CaY2O4 [Cmcm, No. 63], at T = 600 K / r²SCAN / lattice thermal conductivity κ_L in the a direction: 3.4 W/m·K / lattice thermal conductivity along the b axis: 2.5 W/m·K / κ_L along c: 2.2 W/m·K
RhSn2 [Cmce, No. 64], at T = 600 K / r²SCAN (remark: metallic, and in good metals electrons carry most of the heat; the lattice part leaves out scattering by electrons, so may be too high) / lattice thermal conductivity κ_L in the a direction: 1.8 W/m·K / lattice thermal conductivity along the b axis: 2.0 W/m·K / κ_L along c: 2.0 W/m·K
BaSnF6 (barium hexafluorostannate) [R-3m, No. 166], -1% uniaxial deformation along [11-20] / GGA-PBEsol / lowest zone-center optical phonon frequency (negative if imaginary): -44.76 cm⁻¹ / average high-frequency dielectric constant: 2.437 / direction-averaged n(0): 1.561
BaMgIn2Al [I-4m2] / r²SCAN / average QTAIM atomic volume of Ba: 29.1 Å^3 / average QTAIM atomic volume of Mg: 8.9 Å^3 / average QTAIM atomic volume of In: 38.8 Å^3 / average QTAIM atomic volume of Al: 23.9 Å^3
Ca2NH (calcium nitride hydride) [Fd-3m, No. 227], CB electrons / HSE06 + spin-orbit coupling / S (600 K, doping 1e+18 cm⁻³): -621 uV/K / S (600 K, doping 1e+19 cm⁻³): -423 uV/K / S (600 K, doping 1e+20 cm⁻³): -232 uV/K / S (600 K, doping 1e+21 cm⁻³): -91 uV/K
HfTiGe2C4 [P3m1] / HSE / bulk elastic modulus: 169 GPa
Rb3Ag2FeCl9 [P-3m1, No. 164] / r2SCAN+U+rVV10 / magnetic moment per atom: 0.3 μB/atom
ZrNbAg2Ge4 [P4mm, No. 99] / r²SCAN / (ρλ)_max (worst transport axis): 56.1 ×10⁻¹⁶ Ω m²
CsHgScBr6 [P312, No. 149] / r2SCAN+rVV10 / centroid of the occupied Br 4p PDOS (E_VBM = 0): -1.43 eV
C14H26Mo2N3NaO17 [P1] / r2SCAN+U+rVV10 / slope of E_g versus pressure: 57.2 meV/GPa / theoretical derivative of the band gap with respect to ln V: -1.15 eV / theoretical direct-gap volume deformation potential a_V: -1.00 eV / bulk modulus (K): 20.1 GPa
Mg3MoN4 [Pmn21] / GGA-PBEsol (remark: doubtful) / CBM effective mass: 2.10 mₑ
Nb7Mo [P4/mmm], neutral Nb vacancy (site 2 of 4), 32-atom cell / r²SCAN / electronic density of states near the Fermi level (within about 0.4 eV): 1.195 states/eV per atom
Sr2MgAg4Sn3 [P-4m2], 119Sn Mössbauer spectrum / r²SCAN / mean isomer shift δ with respect to CaSnO3 or SnO2: 1.91 mm/s
Fr2ZrH6 [P-3m1, No. 164] / GGA-PBEsol / harmonic average of the effective mass of holes over crystal directions: 0.546 mₑ / modulus of rigidity (Hill average): 8.86 GPa / isotropic Young's modulus in the Voigt–Reuss–Hill (VRH) scheme: 22.00 GPa / elastic stiffness constant C11: 30.17 GPa / elastic stiffness constant C12: 10.70 GPa
Mg3ZnS3Te [Pm, No. 6] / r²SCAN / average volume per atom: 24 Å3/atom
Tl2Ti2O5 [C2/m, No. 12] / r2SCAN shifted to the HSE06 gap / energy at which direct absorption first reaches 1 per micrometre: 3.36 eV / theoretical absorption onset relative to the band gap: 0.03 eV / energy at which direct absorption first reaches 10 per micrometre: 4.15 eV / α_dir(589 nm): 0.00 per μm / limiting efficiency of a 0.5-micrometre-thick solar cell based on the direct absorption spectrum: 1.9 %
Rb4GeSe4 [P4_2/nmc, No. 137] / r2SCAN+rVV10 / energy separation between the two highest valence bands: 0.00 eV
RuB2(110)/tetragonal YSi2(103) junction / r2SCAN+rVV10 / work of separation (WoS): 2.41 J/m2 / shortest distance across the interface: 2.02 Å / work function of RuB2 minus that of YSi2: 0.998 eV
C10H4Cl6N2 [C2/c, No. 15] / r2SCAN+rVV10 / occupation n_2p per C atom: 2.5 / centroid of the occupied C 2p PDOS (E_VBM = 0): -4.90 eV / occupation n_1s per H atom: 0.7 / centroid of the occupied H 1s PDOS (E_VBM = 0): -5.52 eV / occupation n_2p per N atom: 3.5 / centroid of the occupied N 2p PDOS (E_VBM = 0): -3.06 eV
Ti2SiN [P6_3/mmc, No. 194] / r²SCAN / theoretical E_g: 0.0 eV
TiN (titanium nitride) [R3m, No. 160] / HSEsol / electronic density of states near the Fermi level (within about 0.2 eV): 0.105 states/eV per atom
Rb2MnSnCl6 [Fm-3m, No. 225] / r2SCAN+U+rVV10 / NN Mn–Cl separation: 2.50 Å / NN Sn–Cl separation: 2.76 Å / NN Rb–Cl separation: 3.72 Å
ZnV2O6 (zinc metavanadate) [C2/c, No. 15], (110) surface plane, different surface termination / r2SCAN+U+rVV10 / E_surf: 0.5 J/m2
Ba4ZrO6 [R-3c, No. 167] / HSE / theoretical lowest direct bandgap: 4.58 eV / theoretical E_g (with SOC): 4.58 eV